[r2SCAN+rVV10] RbCuS [Pnma]: field gradient Vzz (Rb) = -3.34 ×10²¹ V/m², field gradient's asymmetry (Rb) = 0.04, quadrupole coupling size (Rb) = 10.8 MHz, highest NQR line (Rb) = 5.40 MHz, field gradient Vzz (Cu) = -9.48 ×10²¹ V/m², field gradient's asymmetry (Cu) = 0.04
[DFT (r2SCAN)] Cu₂ScGaO₄ [P3̄m1], at 600 kelvin: lattice thermal conductivity within one 100 nm grain (a) = 4.9 W/(m K), lattice thermal conductivity within one 100 nm grain (b) = 4.9 W/(m K), lattice thermal conductivity within one 100 nm grain (c) = 6.9 W/(m K)
[PET-OMat-S (machine-learned potential)] Ru2CuPtO8 [Immm], -0.5% biaxial strain in the (100) plane: lowest optical phonon at the zone centre (negative if imaginary) = 120.6 cm⁻¹
[DFT (r2SCAN)] VMo4Ge3 [C2/c], neutral Ge vacancy (next to 2 Ge and 8 Mo), 32-atom cell, from the pure elements: formation energy = 0.89 eV
[r2SCAN+rVV10] P6₃/m Nb₃S₄(112̄0)/C2/c Ta₂O₅(110) interface (remark: this method failed a lab check: work of separation): work of separation = 0.82 J/m²
[DFT (r2SCAN)] CoNi₉Pt₂ [P4/mmm]: volume = 11.5 Å³/atom
[DFT (r2SCAN)] SrSb2O6 [P63/mcm], at 300 K: median free path (heat carriers) = 48 nm, median speed (heat carriers) = 2.9 km/s, median lifetime (heat carriers) = 17 ps
[r2SCAN+rVV10 with HSE06 band edges] C2/c Ta2O5(111) on I41/a CaMoO4(112): valence offset (film less substrate) = 0.94 eV, conduction offset (film less substrate) = 0.81 eV